RuTaLiSi [F$\bar{4}$3m, #216]
functional: r2SCAN + SOC
spin splitting of the valence band: 16 meV
spin-splitting coefficient α$_{VB}$: 0.32 eV Å
conduction band spin-splitting energy: 0.00 meV
conduction-band spin-splitting coefficient α: 0.18 eV Å

orthorhombic LiVO$_{5}$P, at 300 K
functional: r2SCAN+U
a-axis lattice thermal conductivity of a single 100 nm grain: 2.4 W/mK
lattice thermal conductivity κ$_{L}$ of an individual 100 nm crystallite along the b axis: 4.1 W/mK
intragranular κ$_{lat}$ along the c axis (grain size 100 nm): 2.8 W/mK

AgYTe$_{2}$ [P$\bar{4}$2$_{1}$m, #113]
functional: r2SCAN + SOC
remark: The undoped crystal's own electrons and holes change the coefficient by 10 μV/K or more up to 10¹⁸ per cm³ at 900 K, and the second set's often at heavier doping and lower temperature too. Those values hang on the gap, and on giving electrons and holes the same relaxation time. r2SCAN usually makes a gap too narrow. HSE06 gives these bands a gap of 1.38 eV
600 K conductivity-to-relaxation-time ratio (undoped): 0.00016 ×10¹⁸ per Ω m s
900 K conductivity-to-relaxation-time ratio (undoped): 0.010 ×10¹⁸ per Ω m s

Sr2Ti6O11N2 [Cm]
functional: DFT (r2SCAN)
energy above the convex hull: 41 meV atom⁻¹
atomisation energy per atom: 6.53 eV per atom
crystal density: 4.22 g/cc